Within r2SCAN+rVV10, P-6m2 MoP(0001) on Fm-3m BaO(100) is found to have a shortest distance across of 2.16 Å and an interface dipole of 3.23 eV.
Within r2SCAN+rVV10, triclinic HfZrO4 (001) [baddeleyite (001)] with a WC-type MoP (10-10) overlayer is found to have a shortest distance across of 1.63 Å and an interface dipole of 0.519 eV.